- Li2CuFeO4 (I-4m2): r2SCAN+U density 4.74 g/cm³
- LaRhSi (P213): r2SCAN density 6.86 g/cm³, energy above competing phases -35 meV/atom, cohesive energy 5.73 eV/atom, states at Fermi level 0.31 per eV per atom
- TiIrP (F-43m): r2SCAN density 9.38 g/cm³, energy above competing phases 67 meV/atom, cohesive energy 6.12 eV/atom
- BaMgSiSe4 (Ama2): PBE density 4.01 g/cm³, energy above competing phases -10 meV/atom, cohesive energy 3.84 eV/atom
- RbH2PO4 (P2/m): r2SCAN density 3.82 g/cm³, energy above competing phases 582 meV/atom, cohesive energy 3.90 eV/atom [experimental value: RbH2PO4 (tetragonal, I-42d): density 2.8 g/cm³ (single crystal, 298 K)]
- LiFeAs2O7 (C2): r2SCAN+U density 4.19 g/cm³, energy above competing phases -17 meV/atom
- GdNiZn (P-62m): PBE density 8.49 g/cm³, energy above competing phases -18 meV/atom, cohesive energy 3.62 eV/atom, states at Fermi level 0.81 per eV per atom
- KMg(SO4)F (P63): r2SCAN density 2.94 g/cm³, cohesive energy 4.51 eV/atom
- LaMgZn (P-62m): PBEsol density 5.23 g/cm³, states at Fermi level 0.92 per eV per atom
- Rb2CuAuCl6 (I4/mmm): r2SCAN+rVV10 density 4.18 g/cm³, energy above competing phases -3 meV/atom, cohesive energy 3.11 eV/atom
- Li3Sc2Mg2B2 (P-6m2): r2SCAN density 1.83 g/cm³, energy above competing phases 22 meV/atom, cohesive energy 3.48 eV/atom, states at Fermi level 0.54 per eV per atom
- LaPt2Ge (P63/mmc): r2SCAN+rVV10 density 12.12 g/cm³, energy above competing phases 140 meV/atom, cohesive energy 6.08 eV/atom, states at Fermi level 0.45 per eV per atom
- SrCd2As2 (P-3m1): r2SCAN+rVV10 density 6.03 g/cm³, energy above competing phases -93 meV/atom, cohesive energy 2.93 eV/atom
- Sr2ScRuO6 (P21/c): r2SCAN density 5.47 g/cm³, energy above competing phases -70 meV/atom, cohesive energy 5.87 eV/atom
- RbOsP (P4/nmm): r2SCAN+rVV10 density 5.67 g/cm³, cohesive energy 4.72 eV/atom
- LaPdZn4Si2 (P4/mmm): r2SCAN density 6.54 g/cm³, cohesive energy 3.37 eV/atom, states at Fermi level 0.25 per eV per atom
- Fe2TaSi (Fm-3m): r2SCAN density 10.73 g/cm³, energy above competing phases 104 meV/atom, cohesive energy 5.78 eV/atom, states at Fermi level 0.26 per eV per atom
- Nb6Si2O11 (P-3m1): r2SCAN density 6.05 g/cm³, cohesive energy 6.73 eV/atom
- Mn3NTe (Pm-3m): r2SCAN density 6.73 g/cm³, energy above competing phases 214 meV/atom, cohesive energy 3.67 eV/atom, states at Fermi level 0.58 per eV per atom
- Fe3CoAs2 (P-4m2): r2SCAN density 7.54 g/cm³, energy above competing phases 108 meV/atom, cohesive energy 4.13 eV/atom, states at Fermi level 0.34 per eV per atom
- YFe5Pt4 (Cmmm): r2SCAN density 12.86 g/cm³, energy above competing phases 118 meV/atom, cohesive energy 5.42 eV/atom, states at Fermi level 0.67 per eV per atom
- YbAu (Pnma): r2SCAN density 12.82 g/cm³, energy above competing phases -45 meV/atom, cohesive energy 3.67 eV/atom, states at Fermi level 0.79 per eV per atom
- Rb2LiCoF6 (R-3m): r2SCAN+U density 4.15 g/cm³, energy above competing phases -16 meV/atom
- CsAlTe2 (C2/c): r2SCAN+rVV10 density 4.31 g/cm³, energy above competing phases -94 meV/atom, cohesive energy 3.38 eV/atom
- ordered AuBr0.5Cl0.5 (I41md): r2SCAN+rVV10 density 8.19 g/cm³, energy above competing phases 20 meV/atom, cohesive energy 2.80 eV/atom
- MgWPt6 (Fm-3m): r2SCAN density 18.89 g/cm³, cohesive energy 5.94 eV/atom, states at Fermi level 0.67 per eV per atom
- Li2NCl2 (I4/mmm): r2SCAN density 1.90 g/cm³, energy above competing phases 13 meV/atom, cohesive energy 3.75 eV/atom
- Cs2PtIrO6 (P-3m1): r2SCAN density 6.65 g/cm³, energy above competing phases -14 meV/atom, cohesive energy 4.21 eV/atom
- WCoP (P-62m): PBE density 12.35 g/cm³, energy above competing phases 2 meV/atom, cohesive energy 6.08 eV/atom, states at Fermi level 0.71 per eV per atom
- Pb2ZrTiO6 (R3): r2SCAN+rVV10 density 8.11 g/cm³, energy above competing phases 24 meV/atom, cohesive energy 6.09 eV/atom
- RbNa8Ga3P6 (Pnma): r2SCAN density 2.60 g/cm³, energy above competing phases -11 meV/atom, cohesive energy 2.68 eV/atom [experimental value: RbNa8Ga3P6 (phase not stated): density 2.58 g/cm³ (single crystal, 200 K, orthorhombic, X-ray density)]
- NaHF2 (I4/mcm): r2SCAN density 2.70 g/cm³, energy above competing phases 18 meV/atom, cohesive energy 3.66 eV/atom [experimental value: NaHF2 (R-3m): density 2.14 g/cm³]